Calculated properties

A (100)-oriented slab of Co2Ge (about 7 Å thick, with iridium in place of the outermost cobalt) was studied in PBEsol+DMFT, where its Sommerfeld constant equals 22.929 mJ/(mol K²).
TaTi2W3 [P4/mmm] was studied in PBEsol+DMFT, where its Sommerfeld constant equals 21.150 mJ/(mol K²).
Within DFT-r2SCAN, NiNbZrP [No. 11] is found to have an energy above the convex hull of 58 meV/atom, a cohesive energy E_c of 5.96 eV atom⁻¹, a DOS at E_F of 0.68 per eV per atom, a bare Sommerfeld coefficient of 6.44 mJ/(mol K²) and a crystal density of 7.32 g/cm³.
Sc2MnGe2 [P4/mbm] was studied in DFT-r2SCAN, where its energy above the convex hull equals 25 meV/atom, its cohesive energy E_c equals 4.55 eV atom⁻¹, its DOS at E_F equals 0.41 per eV per atom, its bare Sommerfeld coefficient equals 4.85 mJ/(mol K²) and its crystal density equals 5.30 g/cm³.
Within DFT-r2SCAN, MgAu6Ge [P4/mmm] is found to have an energy above the convex hull of 102 meV/atom, a cohesive energy E_c of 3.37 eV atom⁻¹, a DOS at E_F of 0.33 per eV per atom, a bare Sommerfeld coefficient of 6.24 mJ/(mol K²), a crystal density of 15.1 g/cm³ and an E_form (SOC) of -0.107 eV atom⁻¹.
Ta6Nb5Rh [Immm] was studied in DFT-r2SCAN, where its energy above the convex hull equals 19 meV/atom, its cohesive energy E_c equals 7.23 eV atom⁻¹, its DOS at E_F equals 0.93 per eV per atom, its bare Sommerfeld coefficient equals 26.2 mJ/(mol K²), its crystal density equals 13.03 g/cm³ and its E_form (SOC) equals -0.126 eV atom⁻¹.
Within DFT-r2SCAN, MgSc3O [No. 221] is found to have a C_v(50 K) of 14.5 J/(mol K), a C_v(100 K) of 54.5 J/(mol K), a C_v(200 K) of 96.5 J/(mol K), a C_v(298 K) of 110.5 J/(mol K), a C_v(600 K) of 121.0 J/(mol K) and a C_v(1000 K) of 123.5 J/(mol K).
Within DFT-r2SCAN, Ni3Ca2Sr2C5 [No. 12] is found to have an energy above the convex hull of 32 meV/atom, a cohesive energy E_c of 5.19 eV atom⁻¹, a DOS at E_F of 0.19 per eV per atom, a bare Sommerfeld coefficient of 5.3 mJ/(mol K²) and a crystal density of 4.13 g/cm³.
Within DFT-r2SCAN, ZnCu5Zr6 [No. 71] is found to have an energy above the convex hull of 49 meV/atom, a cohesive energy E_c of 4.73 eV atom⁻¹, a DOS at E_F of 0.53 per eV per atom, a bare Sommerfeld coefficient of 14.9 mJ/(mol K²) and a crystal density of 7.33 g/cm³.
Cu2PdMg6 [No. 71] was studied in DFT-r2SCAN, where its energy above the convex hull equals 42 meV/atom, its cohesive energy E_c equals 2.67 eV atom⁻¹, its DOS at E_F equals 0.38 per eV per atom, its bare Sommerfeld coefficient equals 8.10 mJ/(mol K²) and its crystal density equals 3.90 g/cm³.
FeB4O7 [P21/m] was studied in r²SCAN+U, where its C_v(50 K) equals 7 J/(mol K), its C_v(100 K) equals 35 J/(mol K), its C_v(200 K) equals 97 J/(mol K), its C_v(298 K) equals 151 J/(mol K), its C_v(600 K) equals 240 J/(mol K) and its C_v(1000 K) equals 275 J/(mol K).
Within r²SCAN+rVV10, Sc3ZrBi4 [Cmmm] is found to have an energy above the convex hull of 43 meV/atom, a cohesive energy E_c of 4.33 eV atom⁻¹, a DOS at E_F of 0.36 per eV per atom, a bare Sommerfeld coefficient of 6.80 mJ/(mol K²), a crystal density of 8.28 g/cm³ and an E_form (SOC) of -0.709 eV atom⁻¹.